Rb3Zn6Ge2Sb4 [I4/mmm] / r2SCAN+rVV10 / total spin moment 0.00 μB/formula unit
ZnMnCr4Se8 [F-43m] / DFT-r2SCAN / total spin moment 17.00 μB/formula unit
TiVP [Pnma] / DFT-r2SCAN / total spin moment 0.00 μB/formula unit
Mg20Ti7O26 [R3m] / DFT-r2SCAN (remark: the magnetic order is undecided) / total spin moment 0.00 μB/formula unit
CoGa2Te4 [I-4] / DFT-r2SCAN / total spin moment 0.00 μB/formula unit
Ca2ZnSb2 [I-42d] / r2SCAN+rVV10 / total spin moment 0.00 μB/formula unit
CrTaO4 [Cmmm] / DFT-PBE (remark: other calculations of this phase find no net moment) / total spin moment 3.0 μB/formula unit
La6BiSe3 [P21/m] / DFT-r2SCAN (remark: the magnetic order is undecided) / total spin moment 1.41 μB/formula unit
wurtzite-derived Zn2PN3 / DFT-PBE / total spin moment 0.00 μB/formula unit
Ca2Pt2Ge [C2/c] / DFT-r2SCAN / total spin moment 0.00 μB/formula unit
SrAgCrTe3 [P21/m] / PBEsol+U (remark: other calculations of this phase find no net moment) / total spin moment 3.01 μB/formula unit
Eu2GaSi3 [P-3m1] / DFT-r2SCAN / total spin moment 0.01 μB/formula unit
AgSbPoI2 [R3m] / HSE06+D3 / total spin moment 0.00 μB/formula unit
ZrTiMn4 [F-43m] / DFT (LDA) / total spin moment 0.00 μB/formula unit
Ge3Sb2As2Te3 [P1] / vdW-DF3-opt2 / total spin moment 0.00 μB/formula unit
HfZrCu2Ga2 [P-6m2] / DFT-r2SCAN / total spin moment 0.00 μB/formula unit